Computed values

compound; symmetry; theory; shear modulus [GPa]; Young's modulus [GPa]; Poisson ratio; density [g/cm³]; hydrostatic bulk modulus [GPa]; universal anisotropy index
Ti5Co; P63/mmc; r2SCAN; 52.2; 137; 0.31; 5.18; 123; 0.19